Ba<sub>2</sub>Gd<sub>2</sub>O<sub>13</sub>Si<sub>4</sub> [C2/c], 600 K; r²SCAN; frequency below which heat is carried (50%): 48 cm-1; frequency below which heat is carried (90%): 326 cm-1
La<sub>3</sub>NOSe<sub>2</sub> [C2/m], 300 K; r²SCAN; frequency below which heat is carried (50%): 46 cm-1; frequency below which heat is carried (90%): 128 cm-1
Ag<sub>2</sub>InGaTe<sub>4</sub> (silver indium gallium telluride) [I-42m], 300 K; r2SCAN+rVV10; frequency below which heat is carried (50%): 24 cm-1; frequency below which heat is carried (90%): 71 cm-1
lanthanum tetraphosphate [C2/c], 300 K; r²SCAN; frequency below which heat is carried (90%): 151 cm-1
Zn<sub>2</sub>FeCr<sub>3</sub>O<sub>8</sub> (zinc iron chromium oxide) [R-3m], 600 K; r2SCAN+U; frequency below which heat is carried (50%): 72 cm-1; frequency below which heat is carried (90%): 217 cm-1
hexagonal lithium cadmium borate, 300 K; r²SCAN; frequency below which heat is carried (50%): 58 cm-1; frequency below which heat is carried (90%): 197 cm-1
Ba<sub>4</sub>NiO<sub>8</sub>Sb [Cmmm], 600 K; r2SCAN+U; frequency below which heat is carried (50%): 52 cm-1; frequency below which heat is carried (90%): 219 cm-1
Sr2MnN3 [P-1], at 600 K; r²SCAN; frequency below which heat is carried (50%): 58 cm-1; frequency below which heat is carried (90%): 180 cm-1
V2O2(CN2) [P-3m1], at 600 K; r²SCAN; frequency below which heat is carried (50%): 131 cm-1; frequency below which heat is carried (90%): 302 cm-1
AlScAg2Se4 [Pmn21], at 300 K; r2SCAN+rVV10; frequency below which heat is carried (50%): 26 cm-1; frequency below which heat is carried (90%): 195 cm-1
B<sub>2</sub>Er<sub>2</sub>Na<sub>2</sub>O<sub>10</sub>Te [P2<sub>1</sub>/c], 300 K; r²SCAN; frequency below which heat is carried (50%): 57 cm-1; frequency below which heat is carried (90%): 134 cm-1
CdK<sub>2</sub>O<sub>7</sub>P<sub>2</sub> [C2/c], 300 K; r²SCAN; frequency below which heat is carried (50%): 58 cm-1
B<sub>2</sub>CaO<sub>8</sub>Si<sub>2</sub> [P-1], 300 K; r²SCAN; frequency below which heat is carried (50%): 118 cm-1; frequency below which heat is carried (90%): 434 cm-1
CuSc<sub>5</sub>Te<sub>8</sub> (copper scandium telluride) [F-43m], 300 K; r2SCAN+rVV10; frequency below which heat is carried (50%): 27 cm-1; frequency below which heat is carried (90%): 65 cm-1
AsBaGaO [P6<sub>3</sub>mc], 300 K; r²SCAN; frequency below which heat is carried (50%): 55 cm-1; frequency below which heat is carried (90%): 126 cm-1
BaLaCuS<sub>3</sub> (barium lanthanum copper sulfide) [Pnma], 300 K; r2SCAN+rVV10; frequency below which heat is carried (50%): 45 cm-1; frequency below which heat is carried (90%): 108 cm-1
NaGaCr<sub>2</sub>O<sub>8</sub> (sodium gallium chromium oxide) [C2/m], 300 K; r²SCAN; frequency below which heat is carried (50%): 66 cm-1; frequency below which heat is carried (90%): 238 cm-1
M'-type yttrium tantalate, 600 K; r²SCAN; frequency below which heat is carried (50%): 78 cm-1; frequency below which heat is carried (90%): 407 cm-1
antimony sulfobromide [Pnma], 300 K; r2SCAN+rVV10; frequency below which heat is carried (50%): 40 cm-1; frequency below which heat is carried (90%): 102 cm-1
melilite-type Be<sub>2</sub>GeO<sub>7</sub>Y<sub>2</sub>, 300 K; r²SCAN; frequency below which heat is carried (50%): 62 cm-1; frequency below which heat is carried (90%): 198 cm-1
O<sub>4</sub>SiV<sub>2</sub> [Pnma], 600 K; r2SCAN+U; frequency below which heat is carried (50%): 86 cm-1; frequency below which heat is carried (90%): 211 cm-1
In<sub>2</sub>SeTe [P-6m2], 600 K; r2SCAN+rVV10; frequency below which heat is carried (50%): 36 cm-1; frequency below which heat is carried (90%): 67 cm-1
Ba<sub>3</sub>S<sub>7</sub>Sb<sub>2</sub> [C2/c], 600 K; r2SCAN+rVV10; frequency below which heat is carried (50%): 27 cm-1; frequency below which heat is carried (90%): 53 cm-1
CsGa3(SeO3)2F6 [P63mc], at 600 K; r²SCAN; frequency below which heat is carried (50%): 43 cm-1; frequency below which heat is carried (90%): 274 cm-1